Computed values

## Al3Ga2P4As (space group R3m)
PET-OMAD-S (machine-learned potential) results
cell volume (hexagonal axes, 30 atoms): 623.9 Å³

## tetrataenite (FeNi)
MACE-MPA-0 (machine-learned potential) results
cell volume: 22.77 Å³
number of atoms in the cell: 2
volume per atom: 11.39 Å³

## ZnNaSb (space group P-6m2)
DFT-HSE06 results
cell volume (Z = 1): 83.64 Å³

## In7GaSe4S4 (space group P3m1)
CHGNet 0.3.0+D3(BJ) (machine-learned potential) results
cell volume: 427.8 Å³
number of formula units Z: 1

## La6CBi2N (space group Fm-3m)
r²SCAN+rVV10 results
cell volume: 1090 Å³
number of formula units Z: 4

## NaB5C (space group P4mm)
DFT-r2SCAN results
cell volume (7 atoms): 66.92 Å³
volume per atom: 9.560 Å³

## TiZr3Ca4O12 (space group I4mm)
r²SCAN+rVV10 results
cell volume: 541.2 Å³
number of formula units Z: 2

## Bi3AsS2Se4 (space group Cm)
DFT (LDA) results
cell volume: 500.8 Å³
number of formula units Z: 2

## Al6RuRh5 (space group Cmmm)
WC results
cell volume (24 atoms): 318.2 Å³

## CuRhIr2 (space group P4mm)
optB88-vdW results
cell volume (4 atoms): 55.68 Å³
volume per atom: 13.92 Å³

## Al2CN2O2 (space group P63/mmc)
DFT-PBEsol results
cell volume: 138.1 Å³
number of formula units Z: 2

## Sc5In4Ga (space group P4/mmm)
SevenNet-0 (machine-learned potential) results
cell volume: 220.0 Å³
number of formula units Z: 1

## Cd3As2S8 (space group P-4n2)
HSE06+D3 results
cell volume (Z = 2): 641.9 Å³
volume per atom: 24.69 Å³

## PdNbGe (space group P63mc)
optB86b-vdW results
cell volume: 96.60 Å³
number of atoms in the cell: 6

## InZr2C MAX phase
PET-OMat-S (machine-learned potential) results
cell volume (Z = 2): 148.1 Å³
volume per atom: 18.51 Å³

## As2O3 (space group Pccn)
PET-OMAD-S+D3(BJ) (machine-learned potential) results
cell volume: 284.1 Å³
number of formula units Z: 4

## B2 ReTi
DFT-r2SCAN results
cell volume: 29.90 Å³
number of formula units Z: 1
volume per atom: 14.95 Å³

## NaSr (space group Pm-3m)
PBE+SOC results
cell volume (Z = 1): 88.64 Å³

## half-Heusler FeTaSb
DFT-r2SCAN results
cell volume (Z = 4): 206.8 Å³
volume per atom: 17.23 Å³

## Co3NiSi8 (space group Cmmm)
GFN1-xTB (tight binding) results
cell volume: 333.4 Å³
number of formula units Z: 2

## TaLiTe2 (space group P63/mmc)
r²SCAN+rVV10 results
cell volume: 179.0 Å³
number of atoms in the cell: 8
volume per atom: 22.38 Å³

## BaHOBr (space group P63mc)
DFT-PBEsol results
cell volume: 182.3 Å³
number of formula units Z: 2

## SnSi (space group Cm)
DFT-r2SCAN results
cell volume: 323.9 Å³
number of formula units Z: 6
volume per atom: 26.99 Å³

## PtRuY (space group Imma)
DFT-r2SCAN results
cell volume (Z = 4): 217.8 Å³